Task: estimate the DFT (PBEsol) result for BaClBr (P4/nmm).
Answer: highest zone-centre vibration of the computed cell 166.4 cm⁻¹

Q: What does PET-MAD-S 1.6 (machine-learned potential) give for SrWO<sub>3</sub> (Pm-3m)?
A: The highest zone-centre vibration of the computed cell is 678.4 cm⁻¹.

Q: What does DFT (PBEsol) give for MnCr<sub>2</sub>Se<sub>4</sub> (P-1) (-3% biaxial strain in (001), no Poisson relaxation)?
A: The highest zone-centre vibration of the computed cell is 294.9 cm⁻¹, the largest spin moment on one atom is 3.690 μB, the energy relative to the unstrained cell is 14.99 meV/atom and the mean in-plane stress, positive in tension is -4.420 GPa.

Q: What does HSE06+D3 give for Ag2HfBr4Cl2 (C2/m)?
A: The highest zone-centre vibration of the computed cell is 294.4 cm⁻¹ and the energy of mixing from Ag2HfCl6 and Ag2HfBr6 in the P-31m structure is -3.428 meV/atom.